First-principles data

* BaTm$_2$NiO$_5$ [Pnma, No. 62]: r2SCAN+U average on-site plus induced spin moment μ$_s$ per Ni 2 μB
* LaCoP [I41md]: r²SCAN average on-site plus induced spin moment μ$_s$ per Co 1.01 μB
* RbGeVTe$_3$ [P2$_1$/m, No. 11]: r2SCAN+rVV10 average on-site plus induced spin moment μ$_s$ per V 2 μB
* Mn$_3$CrO$_8$ [R-3m, No. 166]: r2SCAN+U+rVV10 average on-site plus induced spin moment μ$_s$ per Mn 3 μB, average on-site plus induced spin moment μ$_s$ per Cr 2 μB